Calculated properties

r2SCAN+rVV10 predicts that HfO2(110) (polar orthorhombic hafnia structure) with a Tl(0001) overlayer has an interface spacing of 2.51 Å.

r2SCAN+rVV10 predicts that Al(111) on ZnGa2O4(001) (spinel structure) has an interface spacing of 1.58 Å.